First-principles data

At the r2SCAN with HSE06 band edges level, a V_Hg center in stannite-type SnHgCu₂S₄ (in the growth that favours it most) (remark: further charges may be stable) shows a formation energy with Fermi level in mid gap of 1.43 eV.
According to r2SCAN+rVV10, GdSiI (#164) has a field gradient Vzz (Gd) of -4.04 ×10²¹ V/m², a field gradient's asymmetry (Gd) of 0.00, a quadrupole coupling size (Gd) of 124 MHz, a highest NQR line (Gd) of 62.0 MHz, a field gradient Vzz (Si) of -3.49 ×10²¹ V/m² and a field gradient's asymmetry (Si) of 0.00.
According to r2SCAN, a V_P⁰ center in Ti₄P₃ (#220) (28-atom cell) has a density of states within about 0.4 eV of the Fermi level of 0.596 states/eV per atom.
At the r2SCAN level, CdK₂SbH(100) surface (#11) (14.1 Å film) shows a surface energy of 0.16 J/m².